First-principles data

r2SCAN + SOC predicts that Ti3ZrSr4O12 (P4/mmm) has a hole-band spin splitting of 0.00 meV, a valence-band spin-splitting constant of 0.00 eV Å, a conduction band spin-splitting energy of 0.00 meV and a conduction band spin splitting parameter α_c of 0.00 eV Å. r2SCAN+rVV10 shifted to the HSE06 gap predicts that VFe2S3 (P21/m) has a RI (long-wavelength limit) of 3.61, a high-frequency dielectric constant of 13.0, a 589 nm refractive index of 3.71, a birefringence in the long-wavelength limit of 1.401, a birefringence at 589 nm of 1.205 and a threshold energy for direct absorption of 1 per micrometer of 0.91 eV. PBEsol gives Bi2Zn2RbCs (P-3m1) an enthalpy of formation of -0.3 eV atom⁻¹. r2SCAN+rVV10 shifted to the HSE06 gap gives C12H10N2O4S (P-1) a RI (long-wavelength limit) of 1.83, a high-frequency dielectric constant of 3.37, a 589 nm refractive index of 1.91, a birefringence in the long-wavelength limit of 0.257, a birefringence at 589 nm of 0.306 and a V_d of 13. vdW-DF-cx gives PbFeCa2O6 (I4/m) (remark: not the ground state) a net spin moment of 0.2 μB/atom. r²SCAN predicts that 189Os Mössbauer spectroscopy of OsInLi4O6 (C2) has an Os Mössbauer isomer shift with respect to the ¹⁸⁹Ir source of -0.21 mm/s. r²SCAN gives GaYLa2 (Cmcm) an average QTAIM charge of La of 0.67 e, an average QTAIM charge of Y of 0.72 e and an average QTAIM charge of Ga of -2.05 e. HSE06 gives a B–Ga defect pair (B_Ga–Ga_As) in zinc-blende GaAs (remark: B_Ga–Ga_As(-2) can rearrange into a lower defect; B_Ga–Ga_As can rearrange into a lower defect; shallow levels aren't counted) a minimum stable charge of -2 e. HSE06 predicts that AlCuBaSi2 (I-4m2) (-0.8% axial strain in the [001] direction) has a mean atomic volume of 20 Å³/atom. HSEsol gives a vanadium substitutional on Hf (next to 6 S) in a sheet of SnHf2S5Se (site fraction 1/6) a theoretical widest band gap in the vicinity of the Fermi level of 0.924 eV, a theoretical occupied-unoccupied gap of 0.924 eV, a total magnetization of the cell of 1 μ_B and a max. atomic spin moment m_s of 1.133 μ_B. r2SCAN+rVV10 gives Hg2AgTl2Br8 (C2/m) a reflectivity (450 nm) of 16 %, a reflectivity (550 nm) of 16 %, a reflectivity (633 nm) of 17 % and a reflectivity (650 nm) of 16 %. r²SCAN gives ZrO2 with a crystalline Ta metal gate (remark: a learned potential made the glass) a vacuum work function of the separated metal slab of 4.010 eV and an ideal work of separation with unrelaxed surfaces of 3.527 J m⁻².